Calculated properties

At the rev-vdW-DF2 level, InCd2Co6Sc3 (C2/m) (remark: doubtful: it includes the strain energy of another functional's geometry) shows an energy of mixing from ScCo2In and ScCo2Cd in the P4/mmm structure of 14.38 meV/atom.